Calculated properties

[r²SCAN] Ca3Zn2In3 [Cmcm, orthorhombic]: wavelength at the reflectance minimum = 420 nm, R at the reflectance dip = 48 %
[r2SCAN with HSE06 band edges] La4SiO8 [Pnma, orthorhombic], Cr substituting for La (Cr(La)), Wyckoff position 4c at (0.01, 0.25, 0.01), growth conditions giving the defect its lowest formation energy: formation energy at the VBM for charge state -3 = 17.10 eV
[PET-OMat-S (machine-learned potential)] V2Mo [Fmmm]: lowest optical-branch frequency at the BZ center (negative for an imaginary mode) = 153.6 cm^-1
[r²SCAN] KNd2NbO6 [C2/m, monoclinic]: principal EFG component Vzz at the K site = 2.27 ×10²¹ V/m², quadrupole asymmetry parameter for potassium = 0.59, absolute value of the nuclear quadrupole coupling constant of potassium = 3.30 MHz, highest K NQR frequency = 1.74 MHz, principal EFG component Vzz at the Nb site = 8.94 ×10²¹ V/m², quadrupole asymmetry parameter for niobium = 0.05
[r²SCAN] Sr2AmSbO6 [P2_1/c, monoclinic]: principal EFG component Vzz at the Sr site = -5.13 ×10²¹ V/m², quadrupole asymmetry parameter for strontium = 0.06, absolute value of the nuclear quadrupole coupling constant of strontium = 37.9 MHz, highest Sr NQR frequency = 6.31 MHz, principal EFG component Vzz at the Sb site = -1.47 ×10²¹ V/m², quadrupole asymmetry parameter for antimony = 0.84
[r2SCAN+rVV10+SOC] Ba3Sr2SnS6 [C2, monoclinic]: enthalpy of formation = -2.2 eV atom⁻¹
[r²SCAN] MgCoGe2 [Cmcm, orthorhombic]: total magnetic moment per atom = 0.0 μ_B/atom
[r2SCAN shifted to the HSE06 gap] KBe2B3O7 [C2/c, monoclinic]: n(589 nm) nearly ⊥ ab = 1.52, refractive index at 589 nm for light polarized along b = 1.59, index of refraction at 589 nm along a principal axis tilted 9° from a = 1.59
[r²SCAN] Na2Cu2S3 [C2/m, monoclinic]: spectral extent of optical hyperbolicity = 0.22 eV, average imaginary part of the interband relative permittivity (800–2500 nm) = 4.0
[r²SCAN] MnNi2Pt [I-4m2]: principal EFG component Vzz at the Mn site = -1.19 ×10²¹ V/m², quadrupole asymmetry parameter for manganese = 0.00, absolute value of the nuclear quadrupole coupling constant of manganese = 9.52 MHz, highest Mn NQR frequency = 2.86 MHz
[r²SCAN] D019 PuGa3: atomic volume = 19 Å³ per atom
[r2SCAN+rVV10] Se2S [C2]: elastic tensor component C44 = 16.5 GPa, elastic tensor component C55 = 20.6 GPa, elastic tensor component C66 = 5.1 GPa, elastic tensor component C15 = -9.9 GPa, elastic tensor component C25 = 7.4 GPa, elastic tensor component C35 = 0.4 GPa
[r²SCAN] Pd8Cu2Te [C2/m, monoclinic]: elastic tensor component C46 = -3.3 GPa
[r2SCAN+U] LiCrSnF6 [P312, trigonal]: effective mass of electrons = 1.90 mₑ
[r2SCAN+U] NaCo2(SeO4)2(OH)·H2O [Cm]: average Bader volume per Na atom = 9.0 Å³, average Bader volume per Co atom = 9.3 Å³, average Bader volume per H atom = 1.4 Å³, average Bader volume per Se atom = 8.1 Å³, average Bader volume per O atom = 14.6 Å³
[r²SCAN] ordered TiRhMg0.5Zn0.5 [C2/m, monoclinic]: atomic volume = 16 Å³ per atom
[r²SCAN] defect stannite ZnGa2Se4: maximum phonon frequency = 293 cm^-1, highest LO phonon frequency at Γ = 292 cm^-1, mean vibrational frequency = 159 cm^-1, Debye temp. (from avg. phonon frequency) = 306 K, largest phonon band gap = 10 cm^-1, zero-point vibrational energy = 29.6 meV per atom
[r²SCAN] Cs2Al2ZrMo6O24 [P-1, triclinic]: number of electrons in occupied 4d states per Mo atom = 3.4, occupied Mo 4d band center relative to the valence band maximum = -3.56 eV, number of electrons in occupied 2p states per O atom = 4.8, occupied O 2p band center relative to the valence band maximum = -1.93 eV
[r²SCAN] Nb6CuTe [Pm-3, cubic]: enthalpy of formation = 0.0 eV atom⁻¹
[r2SCAN + SOC] BaSi(AsO4)2 [C2/m, monoclinic], p-type conduction: S at carrier concentration 1e+18 cm⁻³ and T = 300 K = 705 μV K⁻¹, S at carrier concentration 1e+19 cm⁻³ and T = 300 K = 506 μV K⁻¹, S at carrier concentration 1e+20 cm⁻³ and T = 300 K = 309 μV K⁻¹, S at carrier concentration 1e+21 cm⁻³ and T = 300 K = 121 μV K⁻¹
[r²SCAN] UCu2Si2 [I4/mmm, tetragonal]: imaginary part of the dielectric constant due to interband transitions at 3 eV = 16, imaginary part of the dielectric constant due to interband transitions at 5 eV = 9.3
[r²SCAN] Hf2ZnAl3 [P6_3/mmc, hexagonal]: elastic tensor component C11 = 266 GPa, elastic tensor component C12 = 51.7 GPa, elastic tensor component C13 = 63.6 GPa, elastic tensor component C33 = 251 GPa, elastic tensor component C44 = 96.0 GPa
[r2SCAN+rVV10 shifted to the HSE06 gap] C3H5N3O2 [Pna2_1, orthorhombic]: lowest photon energy with direct absorption coefficient α_dir ≥ 1 μm⁻¹ = 6.05 eV, calculated onset–gap separation (E_onset − E_gap) = 0.21 eV, lowest photon energy with direct absorption coefficient α_dir ≥ 10 μm⁻¹ = 6.07 eV, direct absorption coefficient at 589 nm = 0.00 per μm, η_max of an ideal 0.5 μm thick solar cell (direct transitions only) = 0.0 %
[r2SCAN+rVV10] fcc Cu(110) deposited on orthorhombic GdScO3(100) (remark: this method failed a lab check: work of separation): W_sep = 1.41 J/m^2